First-principles data

Calculations on a Ge-on-Te substitution (site 5 of 5) in rhombohedral In7Te10 (space group R32, rhombohedral) (1 in 20) with sX-LDA yield a computed widest band gap in the vicinity of the Fermi level of 0.988 eV and a computed energy of the lowest unoccupied state relative to the highest occupied state of 0.988 eV. Calculations on a Te-on-Se substitution in triclinic Zr3S5Se (space group P1, triclinic) (1 in 4) with HSE06+D3(BJ) yield a computed widest band gap in the vicinity of the Fermi level of 1.331 eV and a computed energy of the lowest unoccupied state relative to the highest occupied state of 1.331 eV. With DSH, we obtain for a Rb-on-Cs substitution in tetragonal Cs2HfBrI5 (space group I4mm, tetragonal) (1 in 8) a computed widest band gap in the vicinity of the Fermi level of 4.210 eV and a computed energy of the lowest unoccupied state relative to the highest occupied state of 4.210 eV. With PBEsol+D3(BJ), we obtain for tetragonal BaMgO2 (space group P4/nmm, tetragonal) a computed widest band gap in the vicinity of the Fermi level of 2.674 eV and a computed energy of the lowest unoccupied state relative to the highest occupied state of 2.674 eV.